First-principles data

Calculations on C_P in ordered InAs₀.₅P₀.₅ in I4̄2d, no. 122 (in the growth that favours it most) with r2SCAN+rVV10 with HSE06 band edges yield a defect formation energy of the 0 charge state for EF at the valence band edge of 2.90 eV and a defect formation energy of the -1 charge state for EF at the valence band edge of 2.92 eV.
Calculations on the (101) face of ordered CuIn₀.₅Al₀.₅Se₂ in I4̄, no. 82 (Se-terminated, with In, Se and Al beneath and, on the other side, Cu-terminated, with Se beneath) with r²SCAN yield an average surface energy of the two slab faces of 0.43 J/m^2 and a mean direction-averaged surface stress (tensile positive) of 0.1 N/m.